{"formula": "Cs2AuBi", "sg": "Cmcm", "xc": "PBEsol", "V/N [A^3/atom]": 42}
{"formula": "C9H13ClN2O2", "sg": "P-1", "xc": "r²SCAN+rVV10", "V/N [A^3/atom]": 9}